Simulation summary

- monoclinic TaMo$_{3}$Se$_{5}$Te$_{3}$ in No. 6: PBE+D3(BJ) conventional cell volume 260.0 Å³, number of formula units Z 1
- tetragonal CSe$_{2}$ in No. 136: HSE06+D3 conventional cell volume 214.0 Å³, number of formula units Z 2
- orthorhombic Rb$_{4}$Ge(P$_{2}$Se$_{6}$)$_{2}$ in No. 29: RPBE (remark: it relaxed far from the starting structure) conventional cell volume 3281 Å³, number of atoms in the cell 84, volume per atom 39.06 Å³
- orthorhombic CsRbAgSb in No. 40: DFT (r2SCAN) conventional cell volume (Z = 4) 647.4 Å³, volume per atom 40.46 Å³
- orthorhombic PoTe in No. 63: rev-vdW-DF2 conventional cell volume (Z = 12) 829.9 Å³
- tetragonal Ga$_{2}$ZnGeN$_{4}$ in No. 82: AM05 conventional cell volume 182.4 Å³, number of atoms in the cell 16, volume per atom 11.40 Å³
- tetragonal SnBrF in No. 129: HSE06+D3 conventional cell volume (Z = 2) 125.0 Å³, volume per atom 20.84 Å³
- tetragonal Pb$_{3}$CdS$_{4}$ in No. 123: revTPSS conventional cell volume (8 atoms) 201.4 Å³
- Ti3W2MoB4 in Amm2: DFT (r2SCAN) conventional cell volume 228.0 Å³, number of formula units Z 2
- Fe3Sn6Sb in C2/m: DFT (r2SCAN) conventional cell volume (40 atoms) 841.6 Å³
- monoclinic Ba$_{3}$ScN$_{3}$ in No. 12: DFT (r2SCAN) conventional cell volume 602.6 Å³, number of formula units Z 4
- monoclinic Sn$_{3}$S$_{4}$Se$_{2}$ in No. 8: vdW-DF3-opt2 conventional cell volume 431.7 Å³, number of atoms in the cell 18
- orthorhombic YF$_{3}$ in No. 63: DFT (r2SCAN) conventional cell volume 191.2 Å³, number of atoms in the cell 16
- orthorhombic LiN in No. 71: DFT (r2SCAN) conventional cell volume (24 atoms) 215.5 Å³, volume per atom 8.980 Å³
- orthorhombic Gd$_{3}$Ir in No. 62: DFT (r2SCAN) conventional cell volume (Z = 4) 448.0 Å³
- tetragonal MgPt$_{4}$Zn$_{3}$ in No. 139: DFT (r2SCAN) conventional cell volume (16 atoms) 231.4 Å³
- BaSrZr2O6 in P4/mmm: SevenNet-l3i5 (machine-learned potential) conventional cell volume (10 atoms) 150.9 Å³
- cubic Be$_{4}$RuGe in No. 216: DFT-PBEsol conventional cell volume (Z = 4) 227.0 Å³
- monoclinic TaW$_{3}$Ge$_{4}$Si$_{4}$ in No. 8: MACE-MPA-0 (machine-learned potential) conventional cell volume 350.7 Å³, number of formula units Z 2
- Ba4Cu2P3Cl3 in C2/m: SevenNet-l3i5 (machine-learned potential) (remark: doubtful: it relaxed to a cell whose proportions differ from the given one's by over 8%) conventional cell volume (24 atoms) 750.4 Å³
- tetragonal ThMnCuSi$_{2}$ in No. 131: DFT (r2SCAN) conventional cell volume (Z = 2) 170.9 Å³, volume per atom 17.09 Å³
- rhombohedral Zn$_{3}$As$_{2}$ in No. 167: PET-MAD-S 1.6 (machine-learned potential) conventional cell volume (hexagonal axes) 568.3 Å³, number of formula units Z 6
- α-Ti in P63/mmc: DFT (LDA) conventional cell volume (2 atoms) 32.08 Å³, volume per atom 16.04 Å³
- trigonal SrAlIO$_{6}$ in No. 163: DFT (r2SCAN) conventional cell volume 238.1 Å³, number of atoms in the cell 18
- tetragonal AgCd$_{2}$AlS$_{4}$ in No. 121: r²SCAN-L conventional cell volume (16 atoms) 374.2 Å³
- Zr2NCl in P-6m2: DFT-PBE conventional cell volume 60.85 Å³, number of atoms in the cell 4, volume per atom 15.21 Å³
- triclinic Al$_{2}$WO$_{5}$ in No. 2: DFT (r2SCAN) conventional cell volume (Z = 8) 676.5 Å³
- Ca2RhPt3Sn4 in P-4m2: DFT (r2SCAN) conventional cell volume (10 atoms) 218.4 Å³
- 9R-BaRuO$_{3}$: HISS conventional cell volume (hexagonal axes) 601.0 Å³, number of atoms in the cell 45, volume per atom 13.36 Å³
- L10 NiZn in P4/mmm: optB88-vdW conventional cell volume (Z = 1) 24.24 Å³
- tetragonal CsIn$_{4}$Cl$_{5}$ in No. 87: DFT-PBEsol conventional cell volume (Z = 2) 660.4 Å³
- monoclinic Ba$_{3}$SrAsSbBr$_{2}$ in No. 6: PET-MAD-S 1.6 (machine-learned potential) conventional cell volume (8 atoms) 315.2 Å³